First-principles data

Q: What does PBEsol give for rhombohedral Al$_2$GaScO$_6$ in #146?
A: The cell volume (hexagonal axes, Z = 3) is 282.7 Å³.

Q: What does r²SCAN give for rhombohedral ordered Ga$_{0.5}$Al$_{0.5}$N in #160?
A: The cell volume (hexagonal axes, 24 atoms) is 262.1 Å³ and the volume per atom is 10.92 Å³.

Task: estimate the r2SCAN+rVV10 result for monoclinic C$_8$H$_{18}$N$_2$NiS$_2$ in #7.
Answer: cell volume 538.8 Å³, number of formula units Z 2 and volume per atom 8.690 Å³

Q: What does r²SCAN give for BaGa4Sb2O12 in I4/m?
A: The cell volume (Z = 4) is 917.3 Å³.

Task: estimate the PBEsol result for orthorhombic silica in #46.
Answer: cell volume 437.1 Å³, number of atoms in the cell 24 and volume per atom 18.21 Å³

Task: estimate the PBEsol result for cubic WV in #227.
Answer: cell volume 229.3 Å³ and number of atoms in the cell 16

Q: What does r2SCAN+U give for monoclinic LiVF$_5$·H$_2$O in #5?
A: The cell volume is 454.8 Å³, the number of atoms in the cell is 40 and the volume per atom is 11.37 Å³.

Task: estimate the r²SCAN result for tetragonal Al$_5$CoGd in #123.
Answer: cell volume 120.2 Å³, number of formula units Z 1 and volume per atom 17.17 Å³

Q: What does r²SCAN give for rhombohedral PtFeMg$_2$O$_6$ in #148?
A: The cell volume (hexagonal axes) is 311.3 Å³ and the number of formula units Z is 3.

Q: What does HSE06 give for trigonal AlMg$_2$Ca$_2$ON$_3$ in #156?
A: The cell volume is 115.6 Å³ and the number of atoms in the cell is 9.

Q: What does PET-OMat-S (machine-learned potential) give for orthorhombic TiZrN$_2$ in #59?
A: The cell volume is 87.21 Å³ and the number of formula units Z is 2.

Q: What does PBEsol give for tetragonal K$_2$MgSiSe$_4$ in #121?
A: The cell volume is 495.5 Å³ and the number of formula units Z is 2.

Task: estimate the SCAN result for diamond cubic Si in Fd-3m.
Answer: cell volume (8 atoms) 159.9 Å³

Task: estimate the PBEsol result for rhombohedral In$_4$Pb$_3$O$_9$ in #155.
Answer: cell volume (hexagonal axes, Z = 3) 707.6 Å³

Q: What does r²SCAN give for D022 Ga$_3$Nb?
A: The cell volume is 125.4 Å³ and the number of formula units Z is 2.

Q: What does PET-OMat-S (machine-learned potential) give for AlIn in P4/mmm (remark: doubtful: it relaxed to a cell whose proportions differ from the given one's by over 8%)?
A: The cell volume is 44.14 Å³, the number of atoms in the cell is 2 and the volume per atom is 22.07 Å³.